DFT results

crystal; space group; method; volume of the conventional unit cell [Å³]; number of atoms in the cell
La2PtAgZn4; Amm2; GGA-PBEsol; 312.2; 16